LiSc2Rh5B2 (space group P4/mmm) by r2SCAN meta-GGA => total magnetic moment 0.00 μB per formula unit
Cs2HgSiTe4 (space group I-42m) by r2SCAN+rVV10 => net magnetic moment per formula unit 0.00 μB
Be4Si3CN8 (space group P1) by r2SCAN meta-GGA => total spin moment 0.00 μB per formula unit
CsMnSnF7 (space group Cmcm) by PBE+U => magnetic moment per formula unit 0.00 μB
CeIn3S6 (space group P21/m) by r2SCAN meta-GGA => total magnetic moment per formula unit 1.0 μB
MgCdGeSe4 (space group I-4) by r2SCAN meta-GGA => total magnetic moment per formula unit 0.00 μB
LiBiTe2 (space group Fdd2) by r2SCAN+rVV10 => total spin moment 0.00 μB/formula unit
KFeF4 (space group Cmc21) by r2SCAN+rVV10 => magnetic moment per formula unit 0.00 μB
Cr2VO4 (space group Fd-3m) by DFT (PBEsol) (remark: another spin order may be lower) => magnetic moment per formula unit 8.74 μB
CrWOF4 (space group P-1) by r2SCAN+U => net magnetic moment per formula unit 0.00 μB
tetragonal iron telluride (space group P4/nmm) by DFT-LDA (remark: other calculations of this phase find no net moment) => total magnetic moment 2.30 μB per formula unit
Bi12FeTa3O28 (space group P1) by r2SCAN meta-GGA (remark: the magnetic order is undecided) => total magnetic moment per formula unit 3.00 μB
Sr4LaBiTe4 (space group I4/m) by r2SCAN meta-GGA => total spin moment 0.00 μB/formula unit
TiVFe (space group Cmcm) by r2SCAN meta-GGA => magnetic moment 0.00 μB per formula unit
Tc3O8 (space group Cmmm) by r2SCAN meta-GGA (remark: the magnetic order is undecided) => total spin moment 0.00 μB per formula unit
Pd3As (space group I-4) by B3LYP => magnetic moment 0.00 μB/formula unit
Sr5As2O8 (space group Pmn21) by HSE06 hybrid DFT => net magnetic moment per formula unit 0.00 μB
SrCuTeO5 (space group C2/c) by r2SCAN meta-GGA => magnetic moment 0.00 μB/formula unit
FePt4 (space group I4/m) by r2SCAN meta-GGA => total spin moment 4.8 μB per formula unit
Ca26MgO27 (space group Fm-3m) by r2SCAN+rVV10 => net moment 0.00 μB per formula unit
Ag7O8 (space group Pm-3) by r2SCAN meta-GGA => total spin moment 0.00 μB per formula unit
NiMnF4 (space group I41md) by r2SCAN meta-GGA => total spin moment 0.00 μB per formula unit
ZnSi7P2 (space group P-4m2) by HSE06 hybrid DFT => magnetic moment 0.00 μB/formula unit
HfZr4C5 (space group R-3m) by r2SCAN meta-GGA => net magnetic moment 0.00 μB per formula unit
h-ZrRuP (space group P-62m) by r2SCAN meta-GGA => net magnetic moment per formula unit 0.00 μB
monoclinic samarium molybdate by r2SCAN meta-GGA (remark: 4f moments left out) => net magnetic moment 0.00 μB/formula unit
potassium orthostannate (space group P-1) by r2SCAN meta-GGA => total magnetic moment per formula unit 0.00 μB
Mn4Fe3Ni (space group Fmmm) by r2SCAN meta-GGA (remark: another spin order may be lower) => total spin moment 13.60 μB/formula unit
Ti3WC4 (space group Pm-3m) by r2SCAN meta-GGA => total spin moment 0.00 μB/formula unit
CsAgHfTe2S (space group P21/m) by r2SCAN+rVV10 => net magnetic moment per formula unit 0.00 μB
HfCrSi (space group P-62m) by r2SCAN meta-GGA => net magnetic moment 1.8 μB per formula unit
M-type lutetium tantalate by DFT (PBE) => net magnetic moment 0.00 μB/formula unit